{"formula": "Sc5Co4Ir", "sg": "P4/mmm", "xc": "DFT-r2SCAN", "volume [Å³/atom]": 15.7}
{"formula": "CaFeIn", "sg": "P-62m, No. 189", "xc": "DFT-r2SCAN", "volume [Å³/atom]": 23.0}
{"formula": "Pb2HgSnSe2S2", "sg": "Pm, No. 6", "xc": "DFT-PBEsol", "volume [Å³/atom]": 25.4}
{"formula": "Ir7Zn", "sg": "Fm-3m", "xc": "DFT-r2SCAN", "volume [Å³/atom]": 14.1}